DFT results

r2SCAN predicts that KPtSb (P-6m2) has a unit cell volume (3 atoms) of 90.54 Å³ and a volume per atom of 30.18 Å³.
PBEsol gives Gd₂O₂Sb (I4/mmm) a unit cell volume (Z = 2) of 196.1 Å³.
r2SCAN gives Cu₄MgSc (F-43m) a unit cell volume (24 atoms) of 343.2 Å³ and a volume per atom of 14.30 Å³.
HSE06 gives MgNiPtO4 (Imma) a unit cell volume of 306.3 Å³ and a number of atoms in the cell of 28.
SevenNet-l3i5 (machine-learned potential) predicts that PtCu3 (Pm-3m) has a unit cell volume (Z = 1) of 51.64 Å³.
r2SCAN predicts that Sr2MgGa7 (C222) has a unit cell volume of 427.9 Å³ and a number of atoms in the cell of 20.
r2SCAN predicts that L12 MnNi₃ has a unit cell volume of 44.68 Å³, a number of atoms in the cell of 4 and a volume per atom of 11.17 Å³.
r²SCAN+rVV10 gives CuF₆Tl (R-3) a unit cell volume (hexagonal axes) of 299.0 Å³ and a number of formula units Z of 3.
PET-MAD-S 1.6 (machine-learned potential) gives BiGeTe₂Y₄ (P2/m) a unit cell volume (Z = 1) of 234.4 Å³ and a volume per atom of 29.30 Å³.
optPBE-vdW gives Nb₂VW (Fm-3m) a unit cell volume (Z = 4) of 265.0 Å³.
PBEsol predicts that AlB2-type NbB2 (P6/mmm) has a unit cell volume of 27.30 Å³ and a number of formula units Z of 1.
r²SCANh predicts that AgBi8Sc7(BO3)16 (P-1) has a unit cell volume (Z = 1) of 910.4 Å³.